Computed values

Calculations on ZrTa2Nb6 in C2/m, no. 12 with r2SCAN meta-GGA yield a Fermi-level DOS including spin-orbit effects of 1.36 per eV per atom and a cohesive energy with SOC of 6.49 eV atom⁻¹.
With r2SCAN meta-GGA, we obtain for Ti12Ga3Sb in Pmmm a Fermi-level DOS including spin-orbit effects of 0.97 per eV per atom.
Calculations on Hf5Sn3 in P63/mcm, no. 193 with r2SCAN meta-GGA yield a Fermi-level DOS including spin-orbit effects of 0.48 per eV per atom.
Calculations on Hf4Bi2SbAs in P-3m1, no. 164 with r2SCAN meta-GGA yield a Fermi-level DOS including spin-orbit effects of 0.27 per eV per atom.
Calculations on Ba2Pd4In3Bi in P-4m2, no. 115 with r2SCAN meta-GGA yield a Fermi-level DOS including spin-orbit effects of 0.44 per eV per atom.
Calculations on LaPdCuSb2 in P4/nmm with r2SCAN meta-GGA yield a Fermi-level DOS including spin-orbit effects of 0.47 per eV per atom.
With r²SCAN+rVV10, we obtain for HgSe in Pm-3n a Fermi-level DOS including spin-orbit effects of 0.00 per eV per atom.
Calculations on Zr4AlC2Bi in P-6m2 with r2SCAN meta-GGA yield a Fermi-level DOS including spin-orbit effects of 0.28 per eV per atom.
With r2SCAN meta-GGA, we obtain for Pd2Cu2Ag2Au in C2/m a Fermi-level DOS including spin-orbit effects of 0.28 per eV per atom.
With r²SCAN+rVV10, we obtain for Li2Cu2UTe4 in C2/m, no. 12 a Fermi-level DOS including spin-orbit effects of 0.29 per eV per atom.
With r2SCAN meta-GGA, we obtain for HfTi2Mo in Immm, no. 71 a Fermi-level DOS including spin-orbit effects of 1.00 per eV per atom.
Calculations on Ba2Pd3ZnSn4 in P-4m2, no. 115 with r2SCAN meta-GGA yield a Fermi-level DOS including spin-orbit effects of 0.47 per eV per atom.
Calculations on Rh3IrPt4 in C2/m with r2SCAN meta-GGA yield a Fermi-level DOS including spin-orbit effects of 1.38 per eV per atom and a cohesive energy with SOC of 5.33 eV atom⁻¹.
With r2SCAN meta-GGA, we obtain for Ta4VRu5 in P4/mmm, no. 123 a Fermi-level DOS including spin-orbit effects of 0.88 per eV per atom and a cohesive energy with SOC of 6.86 eV atom⁻¹.
With r²SCAN+rVV10, we obtain for La7C2Bi3 in Cmmm, no. 65 a Fermi-level DOS including spin-orbit effects of 0.60 per eV per atom.
With r2SCAN meta-GGA, we obtain for Zr5AlSb2 in I4/mcm, no. 140 a Fermi-level DOS including spin-orbit effects of 0.53 per eV per atom.